Computed values

Q: What does r2SCAN+rVV10 give for triclinic K8Sr8PbSn7HCl38F (P1)?
A: The volume of the unit cell is 1682 Å³ and the number of atoms in the cell is 64.

Task: estimate the r2SCAN+U+rVV10 result for Cu3Si4O10(OH)2 (P-1).
Answer: volume of the conventional unit cell (Z = 1) 223.9 Å³

Q: What does r2SCAN give for hexagonal SrPd6Si4 (P-6m2)?
A: The unit cell volume is 172.9 Å³ and the number of formula units Z is 1.

Q: What does r2SCAN give for trigonal Zr4Tl2C3 (P-3m1)?
A: The volume of the unit cell (9 atoms) is 154.0 Å³ and the volume per atom is 17.11 Å³.

Task: estimate the r2SCAN result for tetragonal MgZrIr2Sb2 (P-4m2).
Answer: volume of the unit cell 125.3 Å³ and number of formula units Z 1

Q: What does r2SCAN+U give for monoclinic BaBi3Fe4O12 (Pm)?
A: The unit cell volume (Z = 1) is 273.8 Å³ and the volume per atom is 13.69 Å³.

Task: estimate the r2SCAN result for trigonal NiPdAl3 (P-3m1).
Answer: volume of the unit cell 147.4 Å³ and number of atoms in the cell 10

Task: estimate the r2SCAN result for orthorhombic Ba2SnGe (Amm2).
Answer: volume of the conventional unit cell 292.7 Å³, number of formula units Z 2 and volume per atom 36.59 Å³

Q: What does r2SCAN give for trigonal FeTiTe2 (P-3m1)?
A: The volume of the conventional unit cell (Z = 1) is 89.76 Å³ and the volume per atom is 22.44 Å³.

Q: What does r2SCAN+D4 give for (SBrF2)(BF4) (Cm)?
A: The volume of the unit cell is 291.1 Å³ and the number of atoms in the cell is 18.

Task: estimate the r2SCAN result for orthorhombic MgFeIr (Cmcm).
Answer: unit-cell volume 363.1 Å³ and number of formula units Z 8

Q: What does PBE give for MgC6 (P6/mmm)?
A: The unit-cell volume (7 atoms) is 123.5 Å³ and the volume per atom is 17.65 Å³.